Simulation summary

LDA gives Pd2SbTi [P4/mmm] a unit cell volume (4 atoms) of 63.90 Å³ and a volume per atom of 15.97 Å³.

r²SCAN gives In9Mg11Pt4 [Cmmm] a unit cell volume (48 atoms) of 982.6 Å³.

r²SCAN gives MoNbP4Ta2 [P3m1] a cell volume (8 atoms) of 123.9 Å³.

SevenNet-0 (machine-learned potential) predicts that CdO6V2 [C2/m] has a unit cell volume (Z = 2) of 265.1 Å³.

r²SCAN gives AlF6LiSr [P6322] a cell volume V (18 atoms) of 227.9 Å³.

r²SCAN+rVV10 gives Ag2BeS4Sn [I-4] a unit cell volume of 334.6 Å³ and a number of formula units Z of 2.

r²SCAN gives HfO6Sn2 [P-31m] a conventional cell volume (9 atoms) of 108.8 Å³ and a volume per atom of 12.09 Å³.

BEEF-vdW gives AgBaZn6 [P4/mmm] a unit cell volume (8 atoms) of 177.9 Å³.